With DFT-r2SCAN, we obtain for B3 ZnO a double refraction (n_e − n_o) of 0.000. In the lab, ZnO (hexagonal, P63mc) shows a size of the birefringence of 0.016 (at 589 nm).